Calculated properties

When amorphous Al49La34Ba17 oxide is calculated with r2SCAN+rVV10 (remark: a learned potential made the glass; this method failed its lab check; its conductivities tend to be low), the kAF (T = 100 K) is 0.361 W/(m·K), the kAF (T = 150 K) is 0.491 W/(m·K), the kAF (T = 200 K) is 0.582 W/(m·K), the kAF (T = 250 K) is 0.644 W/(m·K), the kAF (T = 400 K) is 0.743 W/(m·K) and the kAF (T = 500 K) is 0.774 W/(m·K).

We ran r2SCAN+rVV10 on non-crystalline Sn0.41Zn0.34Ga0.25O1.535 (remark: a learned potential made the glass; this method failed its lab check; its conductivities tend to be low) and found that its kAF (T = 100 K) is 0.458 W/(m·K), its kAF (T = 150 K) is 0.607 W/(m·K), its kAF (T = 200 K) is 0.710 W/(m·K), its kAF (T = 250 K) is 0.781 W/(m·K), its kAF (T = 400 K) is 0.891 W/(m·K) and its kAF (T = 500 K) is 0.924 W/(m·K).

We ran r2SCAN+rVV10 on non-crystalline Nb0.78Ga0.15Ti0.07O2.315 (remark: a learned potential made the glass; the cells have voids; this method failed its lab check; its conductivities tend to be low) and found that its kAF (T = 600 K) is 0.906 W/(m·K).